DFT results

LuIn4P5S20 (C2) by r2SCAN+rVV10, for one domain at 0 K => size of the longitudinal piezoelectric coefficient d along c 0.0 pC/N
NaLiS (P63/mmc) by a symmetry test for piezoelectricity => size of the longitudinal piezoelectric coefficient d along c 0.0 pC/N, largest coupling of a longitudinal thickness vibration 0.0 %, largest longitudinal piezoelectric strain coefficient 0.0 pC/N, largest longitudinal piezoelectric stress coefficient 0.00 C/m², largest transverse coefficient e31,f of a clamped film 0.00 C/m², largest longitudinal piezoelectric voltage coefficient 0 mV m/N